Computed values

YTiCo11 (space group Imm2) by r²SCAN → average QTAIM atomic volume of Y 13.9 Å^3, average QTAIM atomic volume of Ti 9.6 Å^3, average QTAIM atomic volume of Co 12.5 Å^3
strontium rhodium aluminum silicide (SrRhAlSi2) (space group I-4m2) by r²SCAN → Rh 4d PDOS per atom integrated over occupied states 8.5, E_F-referenced center of mass of the occupied Rh 4d partial DOS -2.60 eV, Al 3p PDOS per atom integrated over occupied states 2.2, E_F-referenced center of mass of the occupied Al 3p partial DOS -4.24 eV, Si 3p PDOS per atom integrated over occupied states 3.2, E_F-referenced center of mass of the occupied Si 3p partial DOS -3.21 eV
Sc2MgHf (space group R3m) by r²SCAN → bulk resistivity times mean free path along the axis where the product is largest 64.7 ×10⁻¹⁶ Ω m²
Ni5Au intermetallic (space group P4/mmm) by r²SCAN → lowest zone-centre optic mode frequency (negative when imaginary) 74.16 cm^-1
Sc2SiO5 (space group I41/amd), n-type conduction by r2SCAN with spin–orbit coupling → Seebeck coefficient S at T = 900 K and doping concentration 1e+18 cm⁻³ -611 uV/K, Seebeck coefficient S at T = 900 K and doping concentration 1e+19 cm⁻³ -413 uV/K, Seebeck coefficient S at T = 900 K and doping concentration 1e+20 cm⁻³ -222 uV/K, Seebeck coefficient S at T = 900 K and doping concentration 1e+21 cm⁻³ -75 uV/K
luzonite Cu3AsS4 by HSE06 → formation enthalpy -0.30 eV atom⁻¹ [expt.: Cu3AsS4 (enargite, Pmn21): formation enthalpy -179 kJ/mol, or -0.2319 eV/atom (298.15 K)]
EuMo6Se8 (space group R-3) by r²SCAN → formation enthalpy -0.85 eV atom⁻¹
ThGeSe (space group I4/mmm) by PBEsol with spin–orbit coupling → electron-phonon coupling parameter λ_ep 0.47, Σλ_ν/λ for the three lowest phonon branches (ν = 1–3) 42 %, SC transition temperature (Tc) 0.55 K, superconducting critical temperature T_c (anisotropic calculation) 1.5 K, Tc (McMillan) 0.63 K, Allen–Dynes T_c 0.64 K
GeB3 (space group Imma), holes in the valence band by HSE06 with spin–orbit coupling → maximum power factor per unit relaxation time (PF/τ) at room temperature 22 ×10¹⁰ W/(m K² s), maximum power factor per unit relaxation time (PF/τ) at 600 K 44 ×10¹⁰ W/(m K² s), maximum power factor per unit relaxation time (PF/τ) at 900 K 54 ×10¹⁰ W/(m K² s)
Gd3Cu2CmO8 (space group P4mm) by r²SCAN → formation enthalpy -2.84 eV atom⁻¹
scandium tin oxide (Sc2SnO) (space group R-3m) by HSE06 → computed energy gap 0.00 eV
Dy2Cu2In intermetallic (space group P4/mbm) by r²SCAN → unscreened free-electron (Drude) plasma energy 3.92 eV, lowest bare plasma energy over all polarisations 3.27 eV, lowest plasmon energy 13.41 eV, Q_LSP (−ε′/ε″) at 633 nm 0.13, total solar absorptance of an opaque surface 41 %, luminous transmittance of a 10 nm thick film 34 %